DFT results

compound  experiment  method  bulk modulus B_0 [GPa]
rock-salt LaP  bulk modulus = 67 GPa  GGA-PBE  72